Computed values

| formula | symmetry | theory | conventional cell volume [Å³] | number of formula units Z | volume per atom [Å³] |
|---|---|---|---|---|---|
| InGa2Se3 | Cm, no. 8 | r²SCAN | 657.6 | 4 | 27.40 |